First-principles data

| Compound | Space group | Case | experimental value | Theory | Theoretical band gap [eV] |
|---|---|---|---|---|---|
| monoclinic Ge2P2S6 | No. 7 | - | - | DD-RSH-CAM with spin-orbit coupling | 3.20 |
| cubic Cs2LiTlF6 | No. 225 | - | - | HSE06 | 5.45 |
| orthorhombic CaPbTi2O5S | No. 38 | at 10 gigapascals | - | PBE | 1.55 |
| orthorhombic Ba2Be2HfO6 | No. 71 | - | - | r2SCAN | 5.03 |
| LiCdSb | Pnma | - | - | HSE06 | 0.48 |
| monoclinic LiLaSb2 | No. 11 | - | - | r2SCAN | 0.00 |
| hexagonal GdHgCd | No. 194 | - | - | PBE | 0.00 |
| triclinic NO2ClF2 | No. 2 | - | - | HSE06 | 4.25 |
| orthorhombic K2Pb2Si2O9 | No. 63 | - | - | DD-r2SCANH with spin-orbit coupling | 4.35 |
| Ga(NH2)I2 | P212121 | - | - | HSE06 | 4.24 |
| monoclinic iridium disulfide | No. 12 | - | IrS2 (Pnma): optical gap = 0.9 eV (298 K) | r2SCAN | 0.00 |
| CsAsF6 | R-3 | start: r²SCAN | - | GW (G₀W₀@r2SCAN) | 11.30 |
| triclinic NbSiSe4Br4 | No. 2 | - | - | HSE06 | 1.77 |
| KSbO3 | I4132 | - | - | HSE06 | 4.46 |
| rhombohedral NaInSe2 | No. 166 | - | - | PBE | 1.09 |
| trigonal MgBe2N2 | No. 164 | - | - | HSE06 | 5.41 |